AuAg3In2 (space group Amm2)
functional: PBEsol
electronic density of states near the Fermi level (within about 0.2 eV): 0.289 states/eV per atom
Hill shear modulus: 19.69 GPa
E_Hill: 55.42 GPa
ħω_p (directional average): 7.771 eV
direction-averaged ρλ: 10.03 10⁻¹⁶ Ω m²
Poisson's ratio from the Hill-averaged bulk and shear moduli: 0.407

NaGa(TeO3)2 (space group Pbca)
functional: HSE06
calculated band-gap energy: 4.4 eV

Tb2Ni2Zn (space group Immm), (011) surface, ending in Tb over Ni
functional: r2SCAN
directionally averaged tensile surface stress: 1.7 N/m

HfI4 (space group C2/c), substitutional tellurium on the iodine site (Te_{I}), site 8f at 0.17 0.12 0.37
functional: r2SCAN+rVV10 with HSE06 band edges
transition level ε(+/0) measured from the VBM: 0.69 eV
transition level ε(+/0) measured down from the CBM: 2.17 eV
transition level ε(0/-) measured from the VBM: 1.26 eV
transition level ε(0/-) measured down from the CBM: 1.60 eV

LaTa7O19 (space group P-6c2)
functional: r2SCAN shifted to the HSE06 gap
ordinary refractive index at 589 nm: 2.19
real part of the refractive index for E ∥ c at 589 nm: 2.27

AmSe (space group Fm-3m)
functional: r2SCAN+rVV10
local magnetic moment on Am: 6.47 μ_B
local magnetic moment on Se: -0.08 μ_B

ZrFe4P12 (space group Im-3)
functional: r2SCAN
plasma energy: 0.89 eV
rms band velocity at the Fermi level: 2.35 ×10⁵ m/s
interconnect figure of merit ρλ: 205 ×10⁻¹⁶ Ω m²

Sr4CaTe5 (space group I4/mmm), electrons
functional: r2SCAN+SOC
maximum power factor divided by relaxation time at 300 K: 9.8 ×10¹⁰ W/(m K² s)
maximum power factor divided by relaxation time at 600 K: 26 ×10¹⁰ W/(m K² s)
maximum power factor divided by relaxation time at 900 K: 46 ×10¹⁰ W/(m K² s)